Fm-3m GeTe(111) on P-3m1 La2O2Se(0001) by r²SCAN+rVV10 with HSE06 band edges → valence offset (film less substrate) 0.805 eV, conduction offset (film less substrate) -2.18 eV
P4̄m2 AlInAs₂(112) [zincblende (110)]/I4̄2d AgInS₂(110), lattice match 3 by r²SCAN+rVV10 with HSE06 band edges (remark: not checked against measurements) → valence offset (film less substrate) 0.80 eV, conduction offset (film less substrate) 0.74 eV
P4₂/nmc HfO₂(100)/P3₁21 GeO₂(101̄1) by r²SCAN+rVV10 with HSE06 band edges → valence offset (film less substrate) 0.79 eV, conduction offset (film less substrate) 1.67 eV
Pa-3 RuTe2(100) on P4/nmm BaHBr(001) by r²SCAN+rVV10 with HSE06 band edges → valence offset (film less substrate) 1.46 eV, conduction offset (film less substrate) -1.91 eV